Computed values

formula & symmetry & method & calculated absorption onset energy minus bandgap [eV] & direct absorption onset at α = 10 μm⁻¹ [eV] & direct contribution to the absorption coefficient at 589 nm [per μm] \\
\hline
monoclinic NaAg2GeF8 & P2/m & r2SCAN+rVV10 shifted to the HSE06 gap & 0.02 & 1.28 & 1.7 \\